DFT results

rev-vdW-DF2 predicts that GeTe2 in Ibam has a free chain's energy above the lowest solid of 311.7 meV/Å.

HSE gives sodium orthotantalate in I4̄2m, #121 an energy of formation of -2.33 eV per atom.

r²SCAN predicts that BiNbO₆Ti in P3̄1c, #163 has an energy above hull of 21 meV/atom, a cohesive energy of 6.01 eV/atom, a density of 6.36 g/cm³ and a formation energy with spin-orbit coupling of -2.563 eV/atom.

r2SCAN with HSE06 band edges predicts that Mg substituting for Y in CuGeS₇Y₃ in P6₃, #173 (in the growth limit that most favours this defect) (remark: further charges may be stable) has a formation energy with Fermi level in mid gap of 0.67 eV.